Simulation summary

When Pt5TlAs (platinum thallium arsenide) in P4/mmm, #123 is calculated with r2SCAN + SOC (remark: The undoped crystal's own electrons and holes change the coefficient by 10 μV/K or more up to 10²⁰ per cm³ at 300 K, up to 10²¹ at 600 K and up to 10²¹ at 900 K, and the second set's often at heavier doping and lower temperature too. Those values, of which some even have their sign reversed, hang on the overlap, and on giving electrons and holes the same relaxation time. r2SCAN can close a real gap. HSE06 gives these bands no gap), the Seebeck coefficient along a at zero doping and T = 300 K is 1 μV K⁻¹, the Seebeck coefficient along a at zero doping and T = 600 K is 2 μV K⁻¹, the Seebeck coefficient along a at zero doping and T = 900 K is 0 μV K⁻¹, the intrinsic Seebeck coefficient along the c axis at 300 K is -7 μV K⁻¹, the intrinsic Seebeck coefficient along the c axis at 600 K is -13 μV K⁻¹ and the intrinsic Seebeck coefficient along the c axis at 900 K is -19 μV K⁻¹.
We ran MACE-MPA-0+D3(BJ) (machine-learned potential) on CsLiSnBr6 (cesium lithium tin bromide) in P312, #149 and found that its bulk modulus K is 11 GPa.
When Cs2RuP4O13 in P-1, #2 is calculated with r²SCAN, the total magnetic moment per atom is 0.00 μ_B/atom.
We ran r2SCAN+rVV10 on YbBr2 (ytterbium bromide) in Pbcn, #60 and found that its electron DOS effective mass is 0.30 m0, its effective density of states in the conduction band at 300 K is 4.1e+18 cm^-3, its splitting between the lowest and second-lowest conduction bands is 0.30 eV, its hole density-of-states effective mass is 38 m0, its effective density of states at the valence band edge at 300 K is 5.9e+21 cm^-3 and its ΔE(VB1–VB2) is 0.00 eV.
We ran r2SCAN with HSE06 band edges on interstitial H in ThNF in R-3m (remark: further charges may be stable) and found that its E(-/+) - E_VBM is 1.67 eV and its E_CBM - E(-/+) is 1.62 eV.
We ran r2SCAN+rVV10 shifted to the HSE06 gap on CsNbSe3 (cesium niobium selenide) in Cmc2_1, #36 and found that its a-axis refractive index at 589 nm is 3.22, its refractive index at 589 nm for light polarized along b is 3.03 and its index of refraction along c at a wavelength of 589 nm is 4.16.
We ran r2SCAN+rVV10 shifted to the HSE06 gap on Sr6PtP2N in P2_1/c, #14 and found that its 589 nm index of refraction with vibration direction approximately normal to (100) is 3.54, its refractive index at 589 nm for light polarized along b is 3.62 and its RI at 589 nm (5° from the c axis) is 4.21.
When Te on Sb's site in half-Heusler NbRuSb in F-43m is calculated with HSE06 (remark: further charges may be stable), the E(0/+) - E_VBM is 1.02 eV and the E_CBM - E(0/+) is 0.00 eV.
When Ge at the P position in cubic AlP is calculated with r2SCAN, against HSE06's band edges, the donor level below the CBM is 1.88 eV, the acceptor ionisation energy (EA − EV) is 1.09 eV and the depth ΔE of the deepest defect level from the closer of Ec and Ev is 1.09 eV.
We ran r2SCAN with HSE06 band edges on N at the O position in Ca6HfO8 (calcium hafnium oxide) in Fm-3m, #225 (site 24e at 0.22 0 0, in the growth that favours it most) and found that its defect formation energy E^f for a mid-gap Fermi level is 1.83 eV.
When SmCrO4 (samarium chromium oxide) in I4_122, #98 is calculated with r2SCAN+U and HSE06, the effective e33 along the optimum direction is 0.00 C m⁻², the maximum longitudinal piezoelectric strain constant is 0.0 pC/N, the largest shear component of the piezoelectric strain tensor is 3.1 pC/N, the absolute value of the hydrostatic piezoelectric charge coefficient is 0.0 pC/N, the maximum longitudinal g coefficient is 0.0 mV m/N and the maximum k_t² is 0.0 %.
We ran HISS on KInC2O6 in R-3, #148 (-0.8% biaxial strain in the (0001) plane) and found that its V/N is 13.1 A^3/atom.
When MgCd2Se3 (magnesium cadmium selenide) in Cmc2_1, #36 (temperature: 600, bands: hse06, carriers: electrons, doping: 19) is calculated with perturbation theory (r2SCAN), the high-frequency dielectric constant used as input to AMSET is 5.5.
We ran r²SCAN on CaZnOSe in P6_3mc, #186 and found that its largest linear electro-optic coefficient is 2.91 pm/V, its largest product of the cubed refractive index and the Pockels coefficient is 26.1 pm/V and its highest n³r normalized by the relative permittivity in the field direction is 2.30 pm/V.
We ran r2SCAN+rVV10 shifted to the HSE06 gap on Rb2AgSrCl5 (rubidium silver strontium chloride) in Cmc2_1, #36 and found that its a-axis refractive index at 589 nm is 1.71, its refractive index at 589 nm for light polarized along b is 1.69 and its index of refraction along c at a wavelength of 589 nm is 1.69.
When Pd2Cu3Zn in C2/m is calculated with r²SCAN, the mean Pd Bader volume is 15.8 Å3, the mean Cu Bader volume is 11.6 Å3 and the mean Zn Bader volume is 11.2 Å3.
We ran r²SCAN on ScZrZn intermetallic in Cmcm, #63 and found that its Fermi-level DOS projected onto Sc 3d orbitals (per eV per Sc atom) is 0.81, its Fermi-level DOS projected onto Zr 4d orbitals (per eV per Zr atom) is 0.83 and its Fermi-level DOS projected onto Zn 3d orbitals (per eV per Zn atom) is 0.012.
We ran PET-MAD-S 1.6+D3(BJ) (machine-learned potential) on Al3B2As5 in Imm2 (-3% biaxial strain in the (100) plane) and found that its lowest zone-centre optic mode frequency (negative when imaginary) is 82.41 1/cm.
When Sc2WC2 in C2/c is calculated with r²SCAN, the Fermi-level DOS projected onto Sc 3d orbitals (per eV per Sc atom) is 0.53, the Fermi-level DOS projected onto W 5d orbitals (per eV per W atom) is 0.54 and the Fermi-level DOS projected onto C 2p orbitals (per eV per C atom) is 0.11.
When K2PdO3 (potassium palladium oxide) in C2/m, #12 is calculated with r2SCAN+D3(BJ)-ATM (remark: doubtful), the harmonic average of the effective mass of holes over crystal directions is 1.889 m0.
When Li2HfBr2I4 in C2/m, #12 is calculated with r²SCAN, the ΔEf is -1.45 eV/atom.
We ran HSE06 on MnIn6Cl8 (manganese indium chloride) in R-3, #148 and found that its maximum absolute local magnetic moment on Mn (atomic-sphere integration) is 4.47 μB.
When CoPdAs (cobalt palladium arsenide) in F-43m, #216 is calculated with GGA-PBEsol, the lowest zone-centre optic mode frequency (negative when imaginary) is 201.0 1/cm.
We ran r2SCAN+rVV10 on Ra2SiSe2S2 in P2_1/m, #11 and found that its E_above_hull is 0.0 meV/atom, its cohesive energy is 4.59 eV/atom, its crystallographic density Dx is 5.53 g/cm³ and its formation energy per atom including spin-orbit coupling is -1.774 eV/atom.
When Fe3TiO6 in P1 is calculated with r2SCAN+U, the first moment of the normalized iron partial phonon density of states is 228 1/cm, the first moment of the normalized titanium partial phonon density of states is 307 1/cm and the first moment of the normalized oxygen partial phonon density of states is 430 1/cm.
We ran GGA-PBEsol on InGa in P4/mmm and found that its single-crystal elastic constant C33 is 60.12 GPa, its single-crystal elastic constant C44 is 14.00 GPa, its isotropic Poisson ratio (VRH) is 0.429, its vL (polycrystal) is 2.934 km s⁻¹, its aggregate shear-wave velocity VS is 1.032 km s⁻¹ and its ΘD (elastic) is 125.1 K.
We ran r²SCAN on L10 FePd and found that its unscreened plasma energy of the conduction electrons is 6.89 eV, its lowest of the three principal unscreened plasma energies is 6.79 eV, its localised surface plasmon Q factor (−ε1/ε2) for 633 nm light is 0.38, its solar absorptance of an opaque sample is 35 %, its fraction of daylight transmitted by a 10-nm-thick film is 23 % and its energy width ΔE of the hyperbolic window is 0.00 eV.
When Rb2NaAmBr6 (rubidium sodium americium bromide) in Fm-3m, #225 is calculated with r2SCAN+rVV10, the magnetisation μ0M is 0.20 T.
We ran r²SCAN on Ti2MoC (titanium molybdenum carbide) in C2/m, #12 and found that its crystallographic density Dx is 6.391 g/cm³, its avg. NN distance rNN is 2.224 Å, its unit cell dimension a is 5.046 Å, its length of lattice vector b is 3.113 Å, its unit cell dimension c is 6.965 Å and its cell angle beta (conventional cell) is 104.6 deg.
When P-3m1 SnS2(0001) grown on P-3m1 CaMg2Bi2(0001) is calculated with r2SCAN+rVV10, the work of separation is 0.483 J m-2, the minimum distance across the interface d_min is 2.59 Å and the interface dipole is 1.23 eV.
We ran HSE06 on In3Ga3Al2P8 (indium gallium aluminum phosphide) in R3m, #160 and found that its computed E_gap is 1.78 eV.
When WSF4 in Pca2_1, #29 is calculated with r2SCAN+U+rVV10, the ΔEf is -2.23 eV/atom.